Simulation summary

Task: estimate the r2SCAN+rVV10 result for CNSOF5 (Pnma, #62).
Answer: density 2.44 g/cm3, formation energy ΔE_cp relative to the most competing phases 415 meV/atom and cohesive energy of the solid 3.73 eV per atom

Q: What does r2SCAN meta-GGA give for a random alloy of Ru0.25Co0.75Si (P213)?
A: The density is 7.22 g/cm3.

Task: estimate the r2SCAN+rVV10 result for YSb3Te6 (R-3m, #166) (NM calculation).
Answer: density 6.09 g/cm3 and cohesive energy of the solid 3.28 eV per atom

Task: estimate the r2SCAN meta-GGA result for ZrP (Fm-3m, #225).
Answer: density 5.48 g/cm3, formation energy ΔE_cp relative to the most competing phases 44 meV/atom, cohesive energy of the solid 6.05 eV per atom and DOS at the Fermi level 0.45 per eV per atom
When it is measured, the density is 5.43 g/cm³ (α, X-ray).

Q: What does r2SCAN+U give for SrMoO4 (P21/c)?
A: The density is 4.39 g/cm3 and the formation energy ΔE_cp relative to the most competing phases is 62 meV/atom.
In the lab, SrMoO4 (scheelite, I41/a) shows a density of 4.662 g/cm³.

Task: estimate the a learned potential result for amorphous silicon lanthanum strontium titanium oxide (La/(Si+La+Sr+Ti) = 0.26, Sr/(Si+La+Sr+Ti) = 0.18, Ti/(Si+La+Sr+Ti) = 0.1).
Answer: density 4.033 g/cm3, number of atoms per unit volume 67.611 atoms/nm³ and mean cation coordination number 5.533

Task: estimate the DFT-LDA result for Ga3Co3V2 (Immm, #71).
Answer: density 8.86 g/cm3, formation energy ΔE_cp relative to the most competing phases 9 meV/atom and DOS at the Fermi level 0.47 per eV per atom

Task: estimate the r2SCAN+rVV10 result for amorphous Hf-Zr-Ti-O (cation ratio Hf:Zr:Ti = 72:17:11) (remark: a learned potential made the glass).
Answer: density 8.200 g/cm3, Young's modulus of elasticity 145.264 GPa, mean cation coordination number 6.295, average bond length d_avg 2.094 Å and formation energy per atom -3.676 eV per atom

Task: estimate the r2SCAN+U result for CuMgTiNbO6 (R-3).
Answer: density 4.99 g/cm3 and formation energy ΔE_cp relative to the most competing phases 84 meV/atom

Q: What does r2SCAN+rVV10 give for ZnB4N4 (P-3m1, #164)?
A: The density is 2.98 g/cm3, the formation energy ΔE_cp relative to the most competing phases is 42 meV/atom, the cohesive energy of the solid is 6.33 eV per atom and the DOS at the Fermi level is 0.04 per eV per atom.

Q: What does r2SCAN meta-GGA give for NbIrSi2 (Pbam)?
A: The density is 9.77 g/cm3, the formation energy ΔE_cp relative to the most competing phases is 86 meV/atom, the cohesive energy of the solid is 6.39 eV per atom and the DOS at the Fermi level is 0.34 per eV per atom.

Q: What does r2SCAN+rVV10 give for BaSn2Cl6 (C2/m)?
A: The density is 3.63 g/cm3, the formation energy ΔE_cp relative to the most competing phases is 49 meV/atom and the cohesive energy of the solid is 3.67 eV per atom.